When BaSrCrNbO6 (F-43m) ((111)-layered antiferromagnetic order) is calculated with HSE (remark: doubtful: it includes the strain energy of another functional's geometry), the total energy with respect to the ferromagnetically initialized calculation is -13.53 meV per Cr atom.
We ran rev-vdW-DF2 on CrGaSe3 (chromium gallium selenide) (P21/m) (ISPIN = 1) and found that its total energy with respect to the ferromagnetically initialized calculation is 420.1 meV per Cr atom.